First-principles data

ScCo$_4$Sn$_4$Ge$_2$ in I$\bar{4}$2m, #121 / r²SCAN / stiffness matrix element C$_{11}$ 218 GPa / stiffness matrix element C$_{12}$ 63.9 GPa / stiffness matrix element C$_{13}$ 80.7 GPa / stiffness matrix element C$_{33}$ 248 GPa / stiffness matrix element C$_{44}$ 68.4 GPa / stiffness matrix element C$_{66}$ 31.3 GPa
IrPd$_2$Zn$_5$ in I4/mmm, #139 / r²SCAN / stiffness matrix element C$_{11}$ 215 GPa / stiffness matrix element C$_{12}$ 137 GPa / stiffness matrix element C$_{13}$ 139 GPa / stiffness matrix element C$_{33}$ 203 GPa / stiffness matrix element C$_{44}$ 82.5 GPa / stiffness matrix element C$_{66}$ 86.0 GPa
Ag$_7$Hf$_6$F$_{31}$ in R$\bar{3}$, #148 / r²SCAN / stiffness matrix element C$_{15}$ 1.7 GPa
Y$_6$CuSe$_3$S$_2$ in C2/m, #12 / r²SCAN / stiffness matrix element C$_{11}$ 138 GPa / stiffness matrix element C$_{12}$ 39.4 GPa / stiffness matrix element C$_{13}$ 53.0 GPa / stiffness matrix element C$_{22}$ 139 GPa / stiffness matrix element C$_{23}$ 53.8 GPa / stiffness matrix element C$_{33}$ 122 GPa
RbCaCuH4 in P21/m / r²SCAN / stiffness matrix element C$_{11}$ 53.0 GPa / stiffness matrix element C$_{12}$ 12.8 GPa / stiffness matrix element C$_{13}$ 11.1 GPa / stiffness matrix element C$_{22}$ 52.1 GPa / stiffness matrix element C$_{23}$ 13.1 GPa / stiffness matrix element C$_{33}$ 53.9 GPa
VAsP in C2/m, #12 / r²SCAN / stiffness matrix element C$_{46}$ 21.9 GPa
YZr$_5$O$_{12}$ in P1, #1 / r²SCAN / stiffness matrix element C$_{24}$ -7.4 GPa / stiffness matrix element C$_{25}$ 6.4 GPa / stiffness matrix element C$_{26}$ -16.7 GPa / stiffness matrix element C$_{34}$ 37.9 GPa / stiffness matrix element C$_{35}$ 8.2 GPa / stiffness matrix element C$_{36}$ -11.9 GPa
Ta$_5$Mo$_4$Fe in P4/mmm, #123 / r²SCAN / stiffness matrix element C$_{11}$ 386 GPa / stiffness matrix element C$_{12}$ 151 GPa / stiffness matrix element C$_{13}$ 155 GPa / stiffness matrix element C$_{33}$ 393 GPa / stiffness matrix element C$_{44}$ 61.4 GPa / stiffness matrix element C$_{66}$ 68.5 GPa
Ca$_2$Si$_9$B$_{36}$C in Cm, #8 / r²SCAN / stiffness matrix element C$_{46}$ 2.5 GPa
MnCu$_5$Al$_6$ in Immm, #71 / r²SCAN / stiffness matrix element C$_{44}$ 107 GPa / stiffness matrix element C$_{55}$ 32.0 GPa / stiffness matrix element C$_{66}$ 109 GPa
TiRu$_3$O$_8$ in Immm, #71 / r²SCAN / stiffness matrix element C$_{11}$ 387 GPa / stiffness matrix element C$_{12}$ 194 GPa / stiffness matrix element C$_{13}$ 200 GPa / stiffness matrix element C$_{22}$ 501 GPa / stiffness matrix element C$_{23}$ 35.3 GPa / stiffness matrix element C$_{33}$ 547 GPa
Ti$_2$Ir$_3$Ga$_2$ in R$\bar{3}$m, #166 / r²SCAN / stiffness matrix element C$_{11}$ 325 GPa / stiffness matrix element C$_{12}$ 138 GPa / stiffness matrix element C$_{13}$ 142 GPa / stiffness matrix element C$_{33}$ 305 GPa / stiffness matrix element C$_{44}$ 32.8 GPa / stiffness matrix element C$_{14}$ 14.0 GPa
C$_{22}$H$_{34}$CoN$_2$O$_{20}$Zn in P$\bar{1}$, #2 / r²SCAN+U+rVV10 / stiffness matrix element C$_{24}$ 3.0 GPa / stiffness matrix element C$_{25}$ 2.8 GPa / stiffness matrix element C$_{26}$ 3.9 GPa / stiffness matrix element C$_{34}$ -12.4 GPa / stiffness matrix element C$_{35}$ 14.0 GPa / stiffness matrix element C$_{36}$ -2.8 GPa
Sr$_2$Rh$_{12}$Sn$_7$ in P$\bar{6}$, #174 / r²SCAN / stiffness matrix element C$_{11}$ 157 GPa / stiffness matrix element C$_{12}$ 141 GPa / stiffness matrix element C$_{13}$ 119 GPa / stiffness matrix element C$_{33}$ 185 GPa / stiffness matrix element C$_{44}$ 49.1 GPa
Suzuki phase Na$_6$CdCl$_8$ / r²SCAN / stiffness matrix element C$_{11}$ 47.3 GPa / stiffness matrix element C$_{12}$ 10.8 GPa / stiffness matrix element C$_{44}$ 12.0 GPa
Ag$_6$Se$_2$S in C2/c, #15 / r²SCAN (remark: elastically unstable) / stiffness matrix element C$_{44}$ -2.0 GPa / stiffness matrix element C$_{55}$ 11.5 GPa / stiffness matrix element C$_{66}$ -0.6 GPa / stiffness matrix element C$_{15}$ -8.8 GPa / stiffness matrix element C$_{25}$ -3.0 GPa / stiffness matrix element C$_{35}$ -6.5 GPa
ScPSe$_2$S$_2$ in P$\bar{1}$, #2 / r²SCAN+rVV10 / stiffness matrix element C$_{45}$ 2.8 GPa / stiffness matrix element C$_{46}$ -1.7 GPa / stiffness matrix element C$_{56}$ 1.2 GPa
ordered ScHf$_{0.75}$Zr$_{0.25}$N$_2$ in R$\bar{3}$m, #166 / r²SCAN / stiffness matrix element C$_{11}$ 486 GPa / stiffness matrix element C$_{12}$ 116 GPa / stiffness matrix element C$_{13}$ 126 GPa / stiffness matrix element C$_{33}$ 467 GPa / stiffness matrix element C$_{44}$ 185 GPa / stiffness matrix element C$_{14}$ -9.8 GPa
fluorite-type thulium dihydride / r²SCAN / stiffness matrix element C$_{11}$ 154 GPa / stiffness matrix element C$_{12}$ 65.4 GPa / stiffness matrix element C$_{44}$ 83.9 GPa
Mg$_4$PtCu in I422, #97 / r²SCAN / stiffness matrix element C$_{11}$ 99.6 GPa / stiffness matrix element C$_{12}$ 74.2 GPa / stiffness matrix element C$_{13}$ 42.4 GPa / stiffness matrix element C$_{33}$ 140 GPa / stiffness matrix element C$_{44}$ 34.7 GPa / stiffness matrix element C$_{66}$ 41.7 GPa
rubidium dimolybdate in Ama2, #40 / r²SCAN / stiffness matrix element C$_{11}$ 52.1 GPa / stiffness matrix element C$_{12}$ 17.0 GPa / stiffness matrix element C$_{13}$ 19.6 GPa / stiffness matrix element C$_{22}$ 48.8 GPa / stiffness matrix element C$_{23}$ 19.1 GPa / stiffness matrix element C$_{33}$ 40.5 GPa
C$_{22}$H$_{34}$N$_2$Ni$_2$O$_{20}$ in P$\bar{1}$, #2 / r²SCAN+rVV10 / stiffness matrix element C$_{44}$ 21.3 GPa / stiffness matrix element C$_{55}$ 10.5 GPa / stiffness matrix element C$_{66}$ 6.8 GPa / stiffness matrix element C$_{14}$ -1.7 GPa / stiffness matrix element C$_{15}$ 2.7 GPa / stiffness matrix element C$_{16}$ 0.9 GPa
C$_{26}$H$_{28}$CdN$_4$O$_8$ in P$\bar{1}$, #2 / r²SCAN+rVV10 / stiffness matrix element C$_{24}$ 0.8 GPa / stiffness matrix element C$_{25}$ 1.8 GPa / stiffness matrix element C$_{26}$ 1.5 GPa / stiffness matrix element C$_{34}$ -8.0 GPa / stiffness matrix element C$_{35}$ 6.2 GPa / stiffness matrix element C$_{36}$ -2.2 GPa
Sc8ZrN6 in R-3 / r²SCAN / stiffness matrix element C$_{11}$ 315 GPa / stiffness matrix element C$_{12}$ 77.5 GPa / stiffness matrix element C$_{13}$ 47.3 GPa / stiffness matrix element C$_{33}$ 241 GPa / stiffness matrix element C$_{44}$ 43.7 GPa / stiffness matrix element C$_{14}$ -0.2 GPa